1. MgSc2Ir (P4/mmm, tetragonal): PBEsol unit-cell volume 79.79 Å³, number of atoms in the cell 4
2. BaSr2MgO (P4/mmm): SevenNet-0 (machine-learned potential) volume of the conventional unit cell (5 atoms) 158.0 Å³, volume per atom 31.60 Å³
3. Ga2AlPAs2 (Imm2, orthorhombic): PET-OMat-S (machine-learned potential) cell volume V (12 atoms) 272.5 Å³
4. NiCo2Pt (P3m1, trigonal): HSE06 unit cell volume (Z = 1) 51.60 Å³
5. K3Ag3As2 (R-3m, rhombohedral): r2SCAN cell volume V (hexagonal axes, Z = 3) 662.9 Å³, volume per atom 27.62 Å³
6. PmInSe2 (R-3m): r2SCAN cell volume (hexagonal axes, 12 atoms) 360.2 Å³
7. ordered Na0.5Li0.5MnO2 (C2/m, monoclinic): r2SCAN+rVV10 cell volume V 158.1 Å³, number of atoms in the cell 16, volume per atom 9.880 Å³
8. Pd5CdSb (P4/mmm, tetragonal): BEEF-vdW volume of the conventional unit cell (Z = 1) 127.4 Å³, volume per atom 18.20 Å³